DFT results

[PET-OMAD-S (machine-learned potential)] SnSiAs2 [I-42d]: unit cell volume = 382.6 Å³, number of formula units Z = 4
[CAM-B3LYP+SOC] lanthanum bismuth scandium oxide LaBiSc2O6 [R3]: unit cell volume (hexagonal axes) = 411.8 Å³, number of formula units Z = 3, volume per atom = 13.73 Å³
[r²SCAN] intermetallic PrNiZnAl3 [P-6m2]: unit cell volume = 104.2 Å³, number of atoms in the cell = 6
[PET-OMAD-S (machine-learned potential)] SnSTe [F-43m]: unit cell volume = 1321 Å³, number of formula units Z = 16
[GGA-PBEsol] KFeO3 [Pm-3m]: unit cell volume (Z = 1) = 53.88 Å³, volume per atom = 10.78 Å³
[GGA-PBEsol] In4SbBi3 [P-43m]: unit cell volume (Z = 1) = 296.8 Å³
[r²SCAN] strontium palladium silicide SrPd2Si2 [I4/mmm]: unit cell volume (Z = 2) = 185.9 Å³
[r²SCAN] intermetallic BaLaPd2 [P4/mmm]: unit cell volume = 107.8 Å³, number of formula units Z = 1
[r2SCAN+D3(BJ)] Ti3RhAl3Sn2 [P-62m]: unit cell volume (9 atoms) = 156.1 Å³, volume per atom = 17.34 Å³
[r²SCAN] Ba2BiNbO6 [I4/m]: unit cell volume (20 atoms) = 315.3 Å³, volume per atom = 15.77 Å³
[r2SCAN+rVV10] cesium palladium selenide Cs2PdSe2 [Immm]: unit cell volume (10 atoms) = 317.0 Å³
[r²SCAN] Sc4AsSe3 [Cmmm]: unit cell volume = 328.9 Å³, number of formula units Z = 2, volume per atom = 20.55 Å³
[r²SCAN] scandium zirconium nitride ScZr3N4 [Pm-3m]: unit cell volume (8 atoms) = 94.96 Å³
[GGA-PBEsol] Si3GeC2 [Cmc21]: unit cell volume = 317.0 Å³, number of atoms in the cell = 24
[rev-vdW-DF2] ScGe2GaTe5 [P3m1]: unit cell volume = 251.7 Å³, number of atoms in the cell = 9
[r²SCAN] intermetallic CoZn3 [P63/mmc]: unit cell volume (Z = 2) = 102.4 Å³
[GGA-PBE] corundum-type Ti2O3 [R-3c]: unit cell volume (hexagonal axes, Z = 6) = 315.8 Å³, volume per atom = 10.53 Å³
[PBE+U] BaV2P4O14 [P-1]: unit cell volume = 298.6 Å³, number of formula units Z = 1
[OFR2] infinite-layer NiLaO2: unit cell volume = 51.09 Å³, number of atoms in the cell = 4, volume per atom = 12.77 Å³
[PET-OMat-S (machine-learned potential)] tungsten mononitride [P63/mmc]: unit cell volume (4 atoms) = 40.81 Å³
[r²SCAN] intermetallic PdIn2 [Fm-3m]: unit cell volume = 261.7 Å³, number of atoms in the cell = 12
[MACE-MPA-0 (a learned potential that was trained on PBE), at its own relaxed structure and not DFT's] lutetium silicide Lu5Si3 [P63/mcm]: unit cell volume (16 atoms) = 365.3 Å³, volume per atom = 22.83 Å³
[r²SCAN] sodium nickel germanide NaNi6Ge4 [P-6m2]: unit cell volume (11 atoms) = 145.8 Å³
[DFT-LDA] magnesium zinc oxide MgZnO2 [P3m1]: unit cell volume (4 atoms) = 45.85 Å³, volume per atom = 11.46 Å³
[MEAM (force field)] copper [Fm-3m]: unit cell volume = 47.18 Å³, number of atoms in the cell = 4, volume per atom = 11.79 Å³
[GGA-PBEsol] scandium indium oxide ScInO3 [Pmn21]: unit cell volume = 220.2 Å³, number of formula units Z = 4, volume per atom = 11.01 Å³
[GGA-PBEsol] AlFe2B2 MAB phase: unit cell volume = 88.79 Å³, number of formula units Z = 2, volume per atom = 8.879 Å³
[DFT-LDA] magnesium tin oxide MgSnO2 [I4mm]: unit cell volume (Z = 2) = 134.8 Å³, volume per atom = 16.85 Å³
[HSE] magnesium manganese selenide MgMn4Se5 [I-4]: unit cell volume = 518.8 Å³, number of formula units Z = 2, volume per atom = 25.94 Å³
[r²SCAN] rubidium tellurite [C2/m]: unit cell volume = 562.1 Å³, number of atoms in the cell = 24
[HSE12s] intermetallic LaCoRhPt3 [Imma] (remark: not the ground state): unit cell volume (24 atoms) = 435.0 Å³, volume per atom = 18.13 Å³
[PET-MAD-S 1.6 (machine-learned potential)] W2Nb2CN [P3m1]: unit cell volume (6 atoms) = 78.58 Å³, volume per atom = 13.10 Å³